Simulation summary

AgO6Y3 (P-1, No. 2), at T = 600 K by r2SCAN meta-GGA → median free path (heat carriers) 36 nm, median speed (heat carriers) 3.4 km/s, median lifetime (heat carriers) 9.0 ps
Gd4Ga2O9 (P21/c), at 600 K by r2SCAN meta-GGA → median free path (heat carriers) 24 nm, median speed (heat carriers) 2.6 km/s, median lifetime (heat carriers) 8.2 ps
O3RhSm (Pnma, No. 62), at T = 300 K by r2SCAN meta-GGA → median free path (heat carriers) 33 nm, median speed (heat carriers) 2.7 km/s, median lifetime (heat carriers) 10 ps
O4SrTm2 (Pnma, No. 62), at T = 600 K by r2SCAN meta-GGA → median free path (heat carriers) 14 nm, median speed (heat carriers) 2.6 km/s, median lifetime (heat carriers) 4.9 ps
Ca2PdNbO6 (P21/m), at 300 K by r2SCAN meta-GGA → median free path (heat carriers) 26 nm, median speed (heat carriers) 3.3 km/s, median lifetime (heat carriers) 6.8 ps
NiO4Te (Imma, No. 74), at T = 600 K by r2SCAN+U → median free path (heat carriers) 22 nm, median speed (heat carriers) 3.2 km/s, median lifetime (heat carriers) 7.4 ps
CuO24P6Sb3 (R3, No. 146), at T = 300 K by r2SCAN meta-GGA → median free path (heat carriers) 10 nm, median speed (heat carriers) 2.8 km/s, median lifetime (heat carriers) 3.9 ps
Ag2O3 (Fdd2), at 300 K by r2SCAN meta-GGA → median free path (heat carriers) 84 nm, median speed (heat carriers) 2.5 km/s, median lifetime (heat carriers) 33 ps
In2O5Ti (Pnma, No. 62), at T = 300 K by r2SCAN meta-GGA → median free path (heat carriers) 50 nm, median speed (heat carriers) 3.3 km/s, median lifetime (heat carriers) 13 ps
CdI2-type Te2Ti, at T = 300 K by r2SCAN+rVV10 → median free path (heat carriers) 42 nm, median speed (heat carriers) 1.9 km/s, median lifetime (heat carriers) 18 ps
Mn11Pd21 (P4/mmm), at 600 K by r2SCAN meta-GGA → median free path (heat carriers) 7.7 nm, median speed (heat carriers) 2.6 km/s, median lifetime (heat carriers) 2.6 ps
MnPS3 (P-31m), at 300 K by r2SCAN+rVV10 → median free path (heat carriers) 49 nm, median speed (heat carriers) 3.3 km/s, median lifetime (heat carriers) 14 ps